{"compound": "zirconium iron nitride (Zr2FeN)", "space_group": "P63/mmc", "method": "DFT-HSE06", "magnetic moment [μB per atom]": 0.32}
{"compound": "Co-Al compound CoAl5", "space_group": "P-3m1", "system": "on the lattice of PtAl5", "method": "DFT-PBEsol", "magnetic moment [μB per atom]": 0.09}